DFT results

Crystal; Symmetry; Method; Density [g/cm³]; Energy above competing phases [meV/atom]
LuOI; P4/nmm; r2SCAN+D4; 7.67; -80